Computed values

Co1 In2 Sc3 (No. 123), (100)-oriented surface, terminated by half a plane of Sc over CoIn₂
functional: r2SCAN
workfunction: 3.1 eV

Zr₂GaC MAX phase, (101̄0)-oriented surface
functional: r2SCAN
workfunction: 3.4 eV

In1 Ni4 Sb3 Sr2 (No. 115), (100)-oriented surface, terminated by SrNi₂Sb₂ over SrNi₂InSb
functional: r2SCAN
workfunction: 3.9 eV

Be4 Fe5 Os1 Si6 (No. 123), (114)-oriented surface, spin-restricted
functional: PBEsol
workfunction: 4.9 eV